Calculations on Y2NaAgS4 [Pm] with SCAN yield a calculated VBM–CBM gap of 2.57 eV. Calculations on PbSn₄S₅ [R-3m, rhombohedral] with vdW-DF yield a calculated VBM–CBM gap of 0.00 eV.